| crystal | symmetry | theory | remark | result |
|---|---|---|---|---|
| tetragonal ordered Cu3Ge0.25Si0.75 | P4/mmm | DFT-r2SCAN | - | Im ε_inter at ħω = 3 eV 6.7; Im ε_inter at ħω = 5 eV 8.0 |
| tetragonal Nb4MoIr5 | P4/mmm | DFT-r2SCAN | - | plasma frequency 7.35 eV; Fermi velocity vF (rms) 6.43 ×10⁵ m/s; electrical resistivity times electron MFP 6.34 ×10⁻¹⁶ Ω m²; plasma frequency along the direction where it is lowest 6.60 eV; largest principal value of ωp 7.70 eV; product of bulk resistivity and mean free path (ρ0λ) along the optimal axis 5.56 ×10⁻¹⁶ Ω m² |
| cubic Au(111)/tetragonal MgH2(101) stack | - | r2SCAN+rVV10 with HSE06 band edges | this method failed a lab check: a barrier's change between two metals on one substrate | Schottky barrier to the conduction band 1.85 eV; Schottky barrier to the valence band 3.03 eV |
| monoclinic Sr2SiTe2S2 | P21/m | r2SCAN+rVV10 | - | specific heat cv at 298 K 0.308 J/g·K |